Task: estimate the r2SCAN+D3(BJ) result for ReMoVSe5Te (Cm).
Answer: conventional cell volume (Z = 2) 380.1 Å³

Task: estimate the DFT-r2SCAN result for trigonal RbBaTiTaO6 (P3m1, No. 156).
Answer: conventional cell volume (30 atoms) 412.8 Å³

Q: What does DFT-PBE give for rhombohedral Mg7Se2Te5 (R3m, No. 160)?
A: The conventional cell volume (hexagonal axes) is 1352 Å³ and the number of atoms in the cell is 42.

Task: estimate the r2SCAN+rVV10 result for monoclinic FeGe3S8F48 (C2/m, No. 12).
Answer: conventional cell volume 1663 Å³ and number of formula units Z 2

Q: What does PET-OMat-S (machine-learned potential) give for tetragonal SrMnSb2 (P4/nmm, No. 129)?
A: The conventional cell volume (8 atoms) is 219.7 Å³ and the volume per atom is 27.46 Å³.

Q: What does DFT-r2SCAN give for trigonal U3P2S (P-3m1, No. 164)?
A: The conventional cell volume (6 atoms) is 136.6 Å³ and the volume per atom is 22.77 Å³.

Q: What does DFT-r2SCAN give for monoclinic Si6B7P7H36 (C2, No. 5)?
A: The conventional cell volume is 5458 Å³, the number of atoms in the cell is 112 and the volume per atom is 48.73 Å³.

Task: estimate the DFT-r2SCAN result for cubic tantalum monocarbide.
Answer: conventional cell volume 89.01 Å³ and number of atoms in the cell 8

Task: estimate the DFT-PBEsol result for tetragonal FeRh2Co (I-4m2, No. 119).
Answer: conventional cell volume 97.82 Å³ and number of formula units Z 2

Q: What does DFT-HSE06 give for PtSb2 (Fm-3m)?
A: The conventional cell volume (12 atoms) is 284.2 Å³.

Q: What does PET-MAD-S 1.6 (machine-learned potential) give for orthorhombic WIrO4 (Cmmm, No. 65)?
A: The conventional cell volume (Z = 2) is 132.2 Å³.

Task: estimate the r2SCAN+rVV10 result for monoclinic RbIBr2 (rubidium dibromoiodate) (C2/m, No. 12).
Answer: conventional cell volume (Z = 2) 306.3 Å³

Task: estimate the DFT (LDA) result for TlNbF8 (Amm2) (remark: doubtful: it relaxed to a cell whose proportions differ from the given one's by over 8%).
Answer: conventional cell volume 251.2 Å³ and number of formula units Z 2

Task: estimate the DFT-PBEsol result for monoclinic Y3Se (C2/m, No. 12).
Answer: conventional cell volume (Z = 2) 226.5 Å³

Q: What does DFT-PBE give for orthorhombic Nb3Cr2Ga11Al2 (Cmmm, No. 65)?
A: The conventional cell volume (36 atoms) is 563.8 Å³.

Task: estimate the DFT-PBEsol result for cubic In4AsN3 (Pm-3m, No. 221).
Answer: conventional cell volume 122.7 Å³ and number of atoms in the cell 8